DFT results

CsTlSO4 in Cmcm by r²SCAN → electron mass (along c) 0.34 m_e, electron mass (along a) 0.79 m_e, electron mass (along b) 1.1 m_e
BiCuO2 in P21/m by HSE06+D3 → magnetic moment 0.00 μB per atom
Bi8SiF6 in I4mm, no. 107 by r²SCAN → formation energy -1.46 eV per atom
CuFeCr4Se4S4 in F-43m, no. 216, at 600 K by r²SCAN → median free path (heat carriers) 38 nm, median speed (heat carriers) 2.7 km/s, median lifetime (heat carriers) 12 ps
Ag3SbS4 in Pmn21, no. 31, (010) surface, terminated by 2 S, with 2 Ag beneath, from the bulk band edges by r²SCAN → surface electron affinity 5.26 eV
ordered Ge0.875Si0.125 in R3m, no. 160 by r²SCAN → bulk modulus 75 GPa
Rh2CuSb in Fm-3m, no. 225 by r²SCAN → states at the Fermi level per eV per atom of its element (Rh 4d) 0.90, states at the Fermi level per eV per atom of its element (Cu 3d) 0.094, states at the Fermi level per eV per atom of its element (Sb 5s) 0.055, states at the Fermi level per eV per atom of its element (Sb 5p) 0.44
Ba2NiZnAs2 in P-6m2 by HSE06 (remark: doubtful: it includes the strain energy of another functional's geometry) → formation energy -0.83 eV per atom
DyMn2Si2 in I4/mmm by r²SCAN → ratio of the second-greatest to the greatest of the three principal plasma energies 0.88, share of sunlight that a flat surface absorbs 48 %, transmittance of daylight through a film 10 nm thick 28 %, plasmonic quality −ε1/ε2 at 633 nm 0.00, reflectance at 633 nm 49 %, contrast of the reflectance between polarisations at 633 nm 0 points
ordered PtRuGe0.5Si1.5 in Pm, no. 6 by LDA → density of states within about 0.2 eV of the Fermi level 0.127 states/eV per atom
Sc3RhIr2Sn3 in P-62m, no. 189 by r²SCAN → interband ε2 (0.5 eV) 37, interband ε2 (0.75 eV) 11, interband ε2 (1 eV) 5.4, interband ε2 (1.25 eV) 6.4, interband ε2 (1.5 eV) 12, interband ε2 (2 eV) 17
ordered RbI0.8Cl0.2 in Immm, no. 71 by r2SCAN+rVV10 → volume 45.9 Å³ per atom
NiRuZnGa in Pmmm, no. 47, 99Ru Mössbauer effect by r²SCAN → isomer shift against Ru metal (Ru) -0.56 mm/s, quadrupole coupling (Ru) 0.16 mm/s, field gradient Vzz (Ru) 2.01 ×10²¹ V/m², field gradient's asymmetry (Ru) 0.02
Ti3TaFe in C2/m, no. 12 by r²SCAN → elastic constant (C44) 55.5 GPa, elastic constant (C55) 67.1 GPa, elastic constant (C66) 40.6 GPa, elastic constant (C15) -2.0 GPa, elastic constant (C25) -8.0 GPa, elastic constant (C35) 16.7 GPa
BaYAgTe3 in Cmcm by r2SCAN+rVV10 → bulk modulus 41 GPa
Hf3Se4Te2 in C2/m, no. 12, -4.5% biaxial strain in the (100) plane by LDA → density of states within about 0.2 eV of the Fermi level 0.196 states/eV per atom